First-principles data

r2SCAN+rVV10 run on Sn4AsP3 (R-3) finished: ΔEf = -0.03 eV per atom
r2SCAN+DMFT at 600 K with a fixed double counting, paramagnetic run on C2FeLu (#38), double counting: fixed, bands: r2scan, kelvin: 600 finished: paramagnetic DMFT band gap = 0.0 eV, DMFT mass renormalization = 1.48, linear specific-heat coefficient γ (DMFT, per f.u.) = 11.9 mJ/(mol K²), DMFT long-time local moment along one axis in the paramagnetic state, maximum over sites = 0.44 Bohr magnetons, maximum instantaneous local moment along a single axis (DMFT) = 1.75 Bohr magnetons